{"compound": "tetragonal Ca-Rh-Ga compound CaRh₂Ga₂", "space_group": "No. 139", "method": "r²SCAN", "remark": "metallic, and in good metals electrons carry most of the heat", "bulk over shear modulus": 2.40, "longitudinal sound speed [km/s]": 4.70, "transverse sound speed [km/s]": 2.43, "mean sound speed [km/s]": 2.72, "Debye temperature [K]": 309, "minimum lattice thermal conductivity [W/(m K)]": 0.77}
{"compound": "orthorhombic SrAu₂SnSe₄ (strontium gold tin selenide)", "space_group": "No. 23", "system": "Sn antisite on the Sr site (Sn_{Sr}), in the growth that favours it most", "method": "r2SCAN+rVV10 with HSE06 band edges", "remark": "further charges may be stable", "formation energy with Fermi level at valence band top (charge 0) [eV]": 0.58}